Mg₂MoInO₆ (space group R3, No. 146) by PBEsol+SOC => largest spin moment on one atom 0.773 μB, largest orbital moment on one atom, in size 0.112 μB
MnTe (space group Cmc21) by DFT-PBEsol => largest spin moment on one atom 4.123 μB [measured: MnTe (NiAs type, P63/mmc): ordered moment 5 μB (for Mn)]